Calculated properties

formula, space group, functional, result, measured
Ti4Ni2As3, Amm2, r2SCAN, density 6.85 g/cm^3; signed distance to the hull of all other phases (positive above) 22 meV per atom; atomisation energy per atom 4.93 eV/atom; D(E_F) 0.57 per eV per atom, -
KVF3, "C222_1, #20", r2SCAN+U, density 3.33 g/cm^3; signed distance to the hull of all other phases (positive above) 47 meV per atom, -
K2TiO3, "Cmcm, #63", r2SCAN+rVV10, density 3.09 g/cm^3; signed distance to the hull of all other phases (positive above) -61 meV per atom; atomisation energy per atom 5.25 eV/atom, density = 3.1 g/cm³
Li4TaB4, "P-3m1, #164", r2SCAN, density 3.60 g/cm^3; signed distance to the hull of all other phases (positive above) 1 meV per atom; atomisation energy per atom 4.74 eV/atom; D(E_F) 0.25 per eV per atom, -
Ba2AgF7, "C2/m, #12", r2SCAN+rVV10, density 5.33 g/cm^3; atomisation energy per atom 4.37 eV/atom, -
ScRu2Pd2Al3, "R3m, #160", r2SCAN, density 7.84 g/cm^3; signed distance to the hull of all other phases (positive above) 10 meV per atom; atomisation energy per atom 5.30 eV/atom; D(E_F) 0.33 per eV per atom, -
ScMgIn, F-43m, r2SCAN, density 3.92 g/cm^3; signed distance to the hull of all other phases (positive above) 168 meV per atom; atomisation energy per atom 2.93 eV/atom, -
LiYSe2, "Cm, #8", r2SCAN, density 4.51 g/cm^3; signed distance to the hull of all other phases (positive above) 16 meV per atom; atomisation energy per atom 4.63 eV/atom, -
FePdF6, "R-3, #148", r2SCAN+U, density 4.54 g/cm^3; signed distance to the hull of all other phases (positive above) 45 meV per atom, -
AgCrSnS4, Imma, r2SCAN, density 4.69 g/cm^3; signed distance to the hull of all other phases (positive above) -34 meV per atom; atomisation energy per atom 3.73 eV/atom, "AgCrSnS4 (cubic, Fd-3m): density = 4.61 g/cm³ (polycrystal, directly measured, below X-ray density)"
Er2Ni2I, "R-3m, #166", r2SCAN, density 8.45 g/cm^3; signed distance to the hull of all other phases (positive above) 46 meV per atom; D(E_F) 0.71 per eV per atom, -
ZnMnPt2O6, Cmmm, r2SCAN, density 9.20 g/cm^3; atomisation energy per atom 4.40 eV/atom; D(E_F) 0.166 per eV per atom, -